Calculated properties

MnAl [P4/mmm]
functional: DFT-LDA
unit cell volume: 24.55 Å³
number of atoms in the cell: 2
volume per atom: 12.28 Å³

Cu3Sb2 [Pn-3m]
functional: DFT (PBE)
unit cell volume: 220.6 Å³
number of formula units Z: 2

Ti₄MoC₅ [R3̄m]
functional: PET-MAD-S 1.6 (machine-learned potential)
unit cell volume (hexagonal axes): 307.0 Å³
number of formula units Z: 3

cubic perovskite RbZnF₃ [Pm3̄m]
functional: r2SCAN meta-GGA
unit cell volume: 69.28 Å³
number of atoms in the cell: 5

PtI₂Br₂ [P2/m]
functional: optB88-vdW
unit cell volume: 150.5 Å³
number of atoms in the cell: 5

MgCdZn₂O₄ [Amm2]
functional: DFT (PBEsol)
unit cell volume: 214.4 Å³
number of formula units Z: 2

KTa3S6 [R-3]
functional: r²SCAN+rVV10
unit cell volume (hexagonal axes): 708.9 Å³
number of formula units Z: 3

Cd₂MgS₂Se [Imm2]
functional: PET-OMat-S (machine-learned potential)
unit cell volume: 315.7 Å³
number of atoms in the cell: 12